| compound | symmetry | case | functional | remark | spectral weight on magnetic ions normalised to the total at the poorer edge of the DMFT energy gap, assigned 0 if there is no gap or a broad band sets it [%] | electronic heat capacity coefficient by DMFT [mJ/(mol K²)] |
|---|---|---|---|---|---|---|
| B2CoFe | P2_1/m, #11 | double counting: fixed, bands: r2scan, kelvin: 600 | r2SCAN+DMFT at 600 K with a fixed double counting | - | 0.00 | 17.56 |
| Sc2Ni3Ge5 | Cmc21 | - | PBEsol+DMFT at 600 K with a fixed double counting | - | 0.00 | 10.8 |
| C6NbZr5 | C2/m, #12 | - | r2SCAN+DMFT at 600 K with a fixed double counting | - | 0.00 | 5.56 |
| Nb4GaC2 | Cmcm | - | PBEsol+DMFT at 600 K with a fixed double counting | - | 0.00 | 8.078 |
| Ge4ScTm3V4 | P4mm, #99 | double counting: fixed, bands: r2scan, kelvin: 600 | r2SCAN+DMFT at 600 K with a fixed double counting | 4f levels left out | 0.00 | 55 |
| B4Cr3Ta2 | C2/m, #12 | double counting: fixed, bands: r2scan, kelvin: 600 | r2SCAN+DMFT at 600 K with a fixed double counting | - | 0.00 | 16.74 |
| STeV | C2/m, #12 | - | r2SCAN+DMFT at 600 K with a fixed double counting | - | 0.00 | 12.36 |
| Fe3CoCuAl5 | Pm | double counting: fixed, bands: r2scan, kelvin: 600 | r2SCAN+DMFT at 600 K with a fixed double counting | - | 0.00 | 26 |
| B7Fe2 | Pbam, #55 | - | PBEsol+DMFT at 600 K with a fixed double counting | - | 0.00 | 18.72 |
| C6Ti | R-3m, #166 | double counting: fixed, bands: r2scan, kelvin: 600 | r2SCAN+DMFT at 600 K with a fixed double counting | - | 0.00 | 29.4 |
| SbTiV | P-3m1, #164 | double counting: fixed, bands: pbesol, kelvin: 600 | PBEsol+DMFT at 600 K with a fixed double counting | - | 0.00 | 35.1 |
| CoIn2Pr | Cmmm, #65 | double counting: fixed, bands: r2scan, kelvin: 600 | r2SCAN+DMFT at 600 K with a fixed double counting | 4f levels left out | 0.00 | 10.4 |
| CoSnY | Pnma, #62 | - | r2SCAN+DMFT at 600 K with a fixed double counting | - | 0.00 | 9.36 |
| B2NbNi | Pnma, #62 | - | PBEsol+DMFT at 600 K with a fixed double counting | - | 0.00 | 2.72 |
| Bi2NiZr6 | P-62m, #189 | - | r2SCAN+DMFT at 600 K with a fixed double counting | - | 0.00 | 16.38 |
| Fe5Si2B | I4/mcm | - | PBEsol+DMFT at 600 K with a fixed double counting | - | 0.00 | 69.6 |
| VFeRuSi | F-43m | double counting: fixed, bands: pbesol, kelvin: 600 | PBEsol+DMFT at 600 K with a fixed double counting | - | 0.00 | 25.6 |
| Al8Co4Sc | I4/mmm, #139 | double counting: fixed, bands: r2scan, kelvin: 600 | r2SCAN+DMFT at 600 K with a fixed double counting | - | 0.00 | 22 |
| Nb5V | C2/m, #12 | - | PBEsol+DMFT at 600 K with a fixed double counting | - | 0.00 | 26.34 |
| orthorhombic dicobalt silicide (Co2Si) | - | - | r2SCAN+DMFT at 600 K with a fixed double counting | - | 0.00 | 10.38 |
| AlFe24Si17Ti6 | Immm, #71 | double counting: fixed, bands: pbesol, kelvin: 600 | PBEsol+DMFT at 600 K with a fixed double counting | - | 0.00 | 10 |
| SnTi5 | Cmcm, #63 | double counting: fixed, bands: pbesol, kelvin: 600 | PBEsol+DMFT at 600 K with a fixed double counting | - | 0.00 | 22.38 |
| AlHf2Nb | Fm-3m, #225 | double counting: fixed, bands: pbesol, kelvin: 600 | PBEsol+DMFT at 600 K with a fixed double counting | - | 0.00 | 9.72 |
| NRuV2 | P6_3/mmc, #194 | - | r2SCAN+DMFT at 600 K with a fixed double counting | - | 0.00 | 6.32 |